formula  symmetry  method  result
B12Cu6O25  P1  r2SCAN+U  volume of the conventional unit cell 374.5 Å³; number of formula units Z 1
HgCl  P21/c  r2SCAN+rVV10  volume of the conventional unit cell 208.4 Å³; number of atoms in the cell 8
α-GeTe  R3m  PET-OMAD-S (machine-learned potential)  volume of the conventional unit cell (hexagonal axes, 6 atoms) 156.5 Å³
GaPtZn2  P6_3/mmc  DFT (PBEsol)  volume of the conventional unit cell (8 atoms) 123.8 Å³
AlHfRe3Sc  P6_3mc  DFT (r2SCAN)  volume of the conventional unit cell (12 atoms) 203.2 Å³; volume per atom 16.93 Å³
Cu3Ru2ScZn4  P4/mmm  DFT (r2SCAN)  volume of the conventional unit cell (Z = 1) 135.4 Å³
GeIn2Te  I-42d  SOGGA  volume of the conventional unit cell (16 atoms) 509.4 Å³
β-quartz silicon dioxide  -  DFT (PBEsol)  volume of the conventional unit cell (9 atoms) 126.2 Å³